Simulation summary

According to r2SCAN, Mn₃Ge (Pmmn, No. 59) has a rms displacement at 298 K (Mn, a) of 0.079 Å, a rms displacement at 298 K (Mn, b) of 0.084 Å, a rms displacement at 298 K (Mn, c) of 0.083 Å, a rms displacement at 298 K (Ge, a) of 0.076 Å, a rms displacement at 298 K (Ge, b) of 0.076 Å and a rms displacement at 298 K (Ge, c) of 0.076 Å.
According to r2SCAN, YIrPO (P4/nmm) has a reflectance (450 nm) of 38 %, a reflectance (550 nm) of 32 %, a reflectance (633 nm) of 32 % and a reflectance (650 nm) of 32 %.